{"formula": "Bi3Mg2Nb3O14", "sg": "R-3m", "xc": "DFT-r2SCAN", "Pugh ratio (K/G)": 1.93, "longitudinal sound velocity v_L [km s⁻¹]": 6.23, "shear wave velocity [km s⁻¹]": 3.45, "Debye sound velocity v_D [km s⁻¹]": 3.84, "Debye temperature θ_D [K]": 489, "κ_min [W/(m K)]": 1.3}
{"formula": "Cu2SiSe3(010)/AlGaAs2(112) [zincblende (110)] junction", "xc": "r²SCAN+rVV10 with HSE06 band edges", "VBO (film − the substrate) [eV]": 0.300, "CBO (film − the substrate) [eV]": -0.0371}
{"formula": "Na2TlInS4", "sg": "P2/m", "xc": "r²SCAN shifted to the HSE06 gap", "theoretical absorption onset relative to the band gap [eV]": 0.68, "threshold energy for direct absorption of 10 per micrometer [eV]": 3.24, "direct absorption coefficient at 589 nm [per μm]": 0.61, "ideal solar conversion efficiency of a 0.5 micron thick PV cell without phonon-assisted absorption [%]": 14.3}
{"formula": "Sc2Ni2Zn3", "sg": "C2/m", "xc": "DFT-r2SCAN", "worst-axis ρ_0λ [×10⁻¹⁶ Ω m²]": 24.3}